When Al1 Hf2 Ni2 Sb1 [I-42d] is calculated with r2SCAN meta-GGA, the electronic permittivity is 19.3, the ionic permittivity is 5.38, the refractive index is 4.39, the birefringence is 0.019, the reflectance below the gap is 0.395 and the electronic polarisability is 22.0 Å³ per formula unit.
We ran HSE06 hybrid DFT on MgHgS2 [P-4m2] and found that its electronic permittivity is 5.29, its refractive index is 2.30, its birefringence is 0.063, its reflectance below the gap is 0.155 and its electronic polarisability is 13.6 Å³ per formula unit.
We ran r2SCAN meta-GGA on Ni3 Sb4 Zr3 [I-43d] and found that its electronic permittivity is 30.30, its lowest optical vibration at Γ is 94 cm⁻¹ and its highest vibration at Γ, with the longitudinal shift is 273 cm⁻¹.
When Bi2 Ca2 O5 [P2₁/c] is calculated with HSE06 hybrid DFT, the electronic permittivity is 4.66, the refractive index is 2.16, the birefringence is 0.279, the reflectance below the gap is 0.134 and the electronic polarisability is 18.6 Å³ per formula unit.
We ran HSE06 hybrid DFT on Cl1 Eu2 H3 [P-3m1] and found that its electronic permittivity is 4.92, its refractive index is 2.22, its birefringence is 0.211, its reflectance below the gap is 0.143 and its electronic polarisability is 12.8 Å³ per formula unit.
We ran r2SCAN meta-GGA on Br1 Cu1 [F-43m] (remark: a coarse k-mesh leaves it low) and found that its electronic permittivity is 5.0. Experimentally, it has an electronic permittivity of 4.4 (optical dielectric constant).
We ran r2SCAN+U and HSE06 on Mn2 Na2 O3 [P4₃2₁2] and found that its electronic permittivity is 3.45, its ionic permittivity is 5.73, its refractive index is 1.86, its birefringence is 0.008, its reflectance below the gap is 0.090 and its electronic polarisability is 10.1 Å³ per formula unit.
When high-temperature clinopyroxene LiCrSi₂O₆ is calculated with HSE06 hybrid DFT, the electronic permittivity is 3.11, the refractive index is 1.76, the birefringence is 0.011, the reflectance below the gap is 0.076 and the electronic polarisability is 10.1 Å³ per formula unit.
We ran r2SCAN and r2SCAN+rVV10 on Cd1 Mg1 Se2 [I-42d] and found that its electronic permittivity is 5.15, its ionic permittivity is 2.84, its refractive index is 2.27, its birefringence is 0.000, its reflectance below the gap is 0.151 and its electronic polarisability is 15.0 Å³ per formula unit.
When TmPO4 [I41/amd] is calculated with r2SCAN meta-GGA, the electronic permittivity is 3.11, the ionic permittivity is 5.37, the refractive index is 1.76, the birefringence is 0.093, the reflectance below the gap is 0.077 and the electronic polarisability is 6.79 Å³ per formula unit. Experimentally, it has a refractive index of 1.849 (at 589 nm, along c).
When B2 S4 Sr1 [R-3] is calculated with r2SCAN meta-GGA, the electronic permittivity is 4.20, the ionic permittivity is 4.68, the refractive index is 2.05, the birefringence is 0.409, the reflectance below the gap is 0.118 and the electronic polarisability is 19.5 Å³ per formula unit.
We ran r2SCAN+U and HSE06 on Al1 O6 Sr2 W1 [I4/mmm] and found that its electronic permittivity is 4.25, its ionic permittivity is 17.4, its refractive index is 2.06, its birefringence is 0.017, its reflectance below the gap is 0.120 and its electronic polarisability is 14.5 Å³ per formula unit.